{"compound": "Ge₃Si₅", "space_group": "P3m1", "method": "Tersoff (force field)", "unit cell volume [Å³]": 167.7, "number of formula units Z": 1}
{"compound": "AgRbCs₄O₂Se", "space_group": "P4/mmm", "method": "SOGGA11", "unit cell volume [Å³]": 414.8, "number of atoms in the cell": 9, "volume per atom [Å³]": 46.09}
{"compound": "ScBN2", "space_group": "P3m1", "method": "PET-OMat-S (machine-learned potential)", "unit cell volume [Å³]": 80.70, "number of atoms in the cell": 8}
{"compound": "AlCuNi₂", "space_group": "P4/mmm", "method": "PET-OMat-S (machine-learned potential)", "unit cell volume (4 atoms) [Å³]": 46.05, "volume per atom [Å³]": 11.51}
{"compound": "B1 LaSb", "method": "optB88-vdW", "unit cell volume (8 atoms) [Å³]": 279.4, "volume per atom [Å³]": 34.92}
{"compound": "La2HgO2Se2", "space_group": "P42/nmc", "method": "r2SCAN", "unit cell volume [Å³]": 312.3, "number of atoms in the cell": 14}
{"compound": "RbCsH₄P₂O₈", "space_group": "Pm", "method": "PBE", "unit cell volume [Å³]": 237.6, "number of formula units Z": 1}
{"compound": "Cd₃SeTe₂", "space_group": "I-4m2", "method": "LDA", "unit cell volume (12 atoms) [Å³]": 367.2}
{"compound": "CoB", "space_group": "Pnma", "method": "MACE-MPA-0 (a learned potential that was trained on PBE), at its own relaxed structure and not DFT's", "unit cell volume (8 atoms) [Å³]": 62.08}
{"compound": "Mn2Zn4As2Te3", "space_group": "I-4m2", "method": "r2SCAN", "unit cell volume [Å³]": 542.7, "number of atoms in the cell": 22}
{"compound": "Pd₂BaP₂", "space_group": "P4/mmm", "method": "LAK", "unit cell volume (5 atoms) [Å³]": 111.1}
{"compound": "Ti3Si", "space_group": "P63/mmc", "method": "r2SCAN", "unit cell volume (8 atoms) [Å³]": 123.5}
{"compound": "AuCaAs", "space_group": "P6₃/mmc", "method": "r2SCAN+rVV10", "unit cell volume (Z = 2) [Å³]": 131.9}
{"compound": "Os₃ScB₄", "space_group": "Cmcm", "method": "PBE", "unit cell volume (32 atoms) [Å³]": 345.0}
{"compound": "Sn₄Pt₄HfLu₃", "space_group": "I-42m", "method": "r2SCAN", "unit cell volume [Å³]": 544.3, "number of atoms in the cell": 24}
{"compound": "TaGaC₂", "space_group": "P6₃mc", "method": "PBE", "unit cell volume [Å³]": 111.7, "number of formula units Z": 2, "volume per atom [Å³]": 13.96}
{"compound": "Al₆NiCo₂Ru₃", "space_group": "Cmmm", "method": "r2SCAN", "unit cell volume (24 atoms) [Å³]": 298.4}
{"compound": "Sr₈Sb₄OH₂", "space_group": "I4/mmm", "method": "vdW-DF", "unit cell volume (30 atoms) [Å³]": 911.5}
{"compound": "AlY₃N₄", "space_group": "P3m1", "method": "PBEsol", "unit cell volume [Å³]": 126.7, "number of atoms in the cell": 8}
{"compound": "PtIrSi₂", "space_group": "Pmc2₁", "method": "PET-OMat-S (machine-learned potential)", "unit cell volume (Z = 2) [Å³]": 119.2}
{"compound": "2H-InCuO₂", "method": "PET-MAD-S 1.6 (machine-learned potential)", "unit cell volume (Z = 2) [Å³]": 109.2}
{"compound": "AlGaCu", "space_group": "F-43m", "method": "r2SCAN", "unit cell volume (Z = 4) [Å³]": 188.3}
{"compound": "TiNbPd4", "space_group": "Cmmm", "method": "PBEsol", "unit cell volume (12 atoms) [Å³]": 183.2, "volume per atom [Å³]": 15.27}
{"compound": "Ga₂IrNb₅", "space_group": "I4/mmm", "method": "r2SCAN", "unit cell volume [Å³]": 266.5, "number of formula units Z": 2}